tetragonal CdCuAgSiS<sub>4</sub> (space group I-4), vanadium substituting for Cu, under the most favorable growth conditions for the defect
functional: r²SCAN with HSE06 band edges
formation energy with Fermi level in mid gap: 1.86 eV

Zn2TeSe (space group I-42d), Dy on Zn's site, in the growth that favours it most
functional: r²SCAN+rVV10 with HSE06 band edges
remark: further charges may be stable
formation energy with Fermi level in mid gap: 1.63 eV

monoclinic BeP<sub>2</sub> (space group C2/c), S substituting for P (S<sub>P</sub>), 8f (0.17, 0.06, 0.92), growth conditions giving the lowest defect formation energy
functional: r²SCAN with HSE06 band edges
formation energy with Fermi level in mid gap: 1.79 eV

rhombohedral DyRbO<sub>2</sub> (space group R-3m), Mg substituting for Dy (Mg<sub>Dy</sub>), under the most favorable growth conditions for the defect
functional: r²SCAN with HSE06 band edges
formation energy with Fermi level in mid gap: 0.42 eV

rhombohedral CuSbS<sub>3</sub> (space group R-3), S vacancy (V<sub>S</sub>), under the most favorable growth conditions for the defect
functional: r²SCAN+rVV10 with HSE06 band edges
formation energy with Fermi level in mid gap: 1.48 eV

double perovskite NbTmBa<sub>2</sub>O<sub>6</sub>, Tm vacancy (V<sub>Tm</sub>), under the most favorable growth conditions for the defect
functional: r²SCAN with HSE06 band edges
formation energy with Fermi level in mid gap: 0.94 eV

tetragonal InBa<sub>2</sub>O<sub>3</sub>F (space group P4/nmm), H at an interstitial site (H<sub>i</sub>), under the most favorable growth conditions for the defect
functional: r²SCAN with HSE06 band edges
remark: further charges may be stable
formation energy with Fermi level in mid gap: 1.05 eV

α-ZnSO<sub>4</sub>, In substituting for Zn (In<sub>Zn</sub>), under the most favorable growth conditions for the defect
functional: r²SCAN with HSE06 band edges
remark: further charges may be stable; By its imaginary polar vibration the perfect crystal would distort at 0 K, and these numbers are for the undistorted form
formation energy with Fermi level in mid gap: 0.36 eV

rock-salt SrO (space group Fm-3m), Ba on Sr's site, in the growth that favours it most
functional: r²SCAN with HSE06 band edges
formation energy with Fermi level in mid gap: 0.48 eV

tetragonal BiF<sub>5</sub> (space group I4/m), Mo substituting for Bi (Mo<sub>Bi</sub>), reservoirs: phases into which the host would decompose
functional: r²SCAN+rVV10 with HSE06 band edges
remark: further charges may be stable
formation energy with Fermi level in mid gap: 0.56 eV

rhombohedral SrLi<sub>4</sub>P<sub>2</sub> (space group R-3m), Mg substituting for Li (Mg<sub>Li</sub>), growth environment most conducive to this defect, lattice site 6c (0, 0, 0.14)
functional: r²SCAN with HSE06 band edges
formation energy with Fermi level in mid gap: -0.18 eV

tetragonal Cd<sub>3</sub>HgTe<sub>4</sub> (space group P-4m2), Hg vacancy (V<sub>Hg</sub>), under the most favorable growth conditions for the defect
functional: r²SCAN+rVV10 with HSE06 band edges
formation energy with Fermi level in mid gap: 1.04 eV

Cu2ZnGeTe3S (space group Cm), Zn vacancy, in the growth that favours it most
functional: r²SCAN+rVV10 with HSE06 band edges
formation energy with Fermi level in mid gap: 0.45 eV

orthorhombic BiAgSCl<sub>2</sub> (space group Cmcm), Bi on the Ag site (Bi<sub>Ag</sub>), under the most favorable growth conditions for the defect
functional: r²SCAN with HSE06 band edges
remark: further charges may be stable
formation energy with Fermi level in mid gap: 0.22 eV

orthorhombic UO<sub>2</sub>Cl<sub>2</sub> (space group Pnma), F substituting for O (F<sub>O</sub>), 4c site (0.3, 0.25, 0.94), in equilibrium with the host's decomposition products
functional: r²SCAN with HSE06 band edges
remark: further charges may be stable
formation energy with Fermi level in mid gap: 0.12 eV

cubic AlLiGe (space group F-43m), Mg substituting for Al (Mg<sub>Al</sub>), under the most favorable growth conditions for the defect
functional: r²SCAN with HSE06 band edges
formation energy with Fermi level in mid gap: 0.07 eV

Lu2O2(O2) (space group C2/m), interstitial H, in equilibrium with the phases into which the crystal would decompose
functional: r²SCAN with HSE06 band edges
formation energy with Fermi level in mid gap: 1.55 eV

orthorhombic Bi<sub>2</sub>CaBa<sub>2</sub> (space group Cmc2<sub>1</sub>), Te substituting for Bi (Te<sub>Bi</sub>), Wyckoff site 4a, (x, y, z) = (0, 0.18, 0.74), atomic chemical potentials minimizing the defect formation energy
functional: r²SCAN+rVV10 with HSE06 band edges
formation energy with Fermi level in mid gap: 0.61 eV

Janus SnSeS, S self-interstitial (S<sub>i</sub>), under the most favorable growth conditions for the defect
functional: r²SCAN+rVV10 with HSE06 band edges
remark: further charges may be stable
formation energy with Fermi level in mid gap: 0.96 eV

cubic RhBiS (space group P2<sub>1</sub>3), N substituting for S (N<sub>S</sub>), under the most favorable growth conditions for the defect
functional: r²SCAN with HSE06 band edges
formation energy with Fermi level in mid gap: 3.58 eV

mullite-type Al<sub>4</sub>Bi<sub>2</sub>O<sub>9</sub>, Er substituting for Bi (Er<sub>Bi</sub>), under the most favorable growth conditions for the defect
functional: r²SCAN with HSE06 band edges
formation energy with Fermi level in mid gap: 1.31 eV

Sc2S3 (space group Fddd), interstitial Sc, in the growth that favours it most
functional: r²SCAN with HSE06 band edges
remark: further charges may be stable
formation energy with Fermi level in mid gap: -2.00 eV

zinc-blende GeSi (space group F-43m), Ta substituting for Ge (Ta<sub>Ge</sub>), under the most favorable growth conditions for the defect
functional: r²SCAN with HSE06 band edges
formation energy with Fermi level in mid gap: 4.67 eV

AcCl3 (space group P63/m), Cl vacancy, in the growth that favours it most
functional: r²SCAN+rVV10 with HSE06 band edges
formation energy with Fermi level in mid gap: -0.78 eV

chalcopyrite GaCuS<sub>2</sub> (space group I-42d), H at an interstitial site (H<sub>i</sub>), under the most favorable growth conditions for the defect
functional: r²SCAN with HSE06 band edges
remark: further charges may be stable
formation energy with Fermi level in mid gap: 2.05 eV

monoclinic Zn<sub>2</sub>Si<sub>2</sub>AsP<sub>3</sub> (space group C2), O substituting for As (O<sub>As</sub>), under the most favorable growth conditions for the defect
functional: r²SCAN with HSE06 band edges
formation energy with Fermi level in mid gap: 2.08 eV

cubic perovskite CaCsF<sub>3</sub> (space group Pm-3m), F self-interstitial (F<sub>i</sub>), under the most favorable growth conditions for the defect
functional: r²SCAN with HSE06 band edges
formation energy with Fermi level in mid gap: -0.37 eV

orthorhombic Cu<sub>4</sub>Bi<sub>4</sub>S<sub>9</sub> (space group Pnma), H at an interstitial site (H<sub>i</sub>), under the most favorable growth conditions for the defect
functional: r²SCAN with HSE06 band edges
formation energy with Fermi level in mid gap: 1.06 eV

HgZnSe2 (space group Pna21), Zn vacancy, in the growth that favours it most
functional: r²SCAN+rVV10 with HSE06 band edges
formation energy with Fermi level in mid gap: 1.19 eV

stannite SnCdCu<sub>2</sub>Te<sub>4</sub>, Cu on the Cd site (Cu<sub>Cd</sub>), under the most favorable growth conditions for the defect
functional: r²SCAN+rVV10 with HSE06 band edges
formation energy with Fermi level in mid gap: 0.08 eV

cubic La<sub>2</sub>SrO<sub>4</sub> (space group Fd-3m), Pr substituting for La (Pr<sub>La</sub>), under the most favorable growth conditions for the defect
functional: r²SCAN with HSE06 band edges
formation energy with Fermi level in mid gap: -0.05 eV

monoclinic ZrO2 (space group P21/c), Al on Zr's site, in the growth that favours it most
functional: r²SCAN with HSE06 band edges
remark: further charges may be stable
formation energy with Fermi level in mid gap: 1.23 eV